optB88-vdW gives TiNiCo4 (space group F-43m) a conventional cell volume (Z = 4) of 282.1 Å³.

PET-MAD-S 1.6 (machine-learned potential) predicts that rhombohedral CuInSn (space group R-3m) has a cell volume (hexagonal axes, Z = 6) of 387.3 Å³.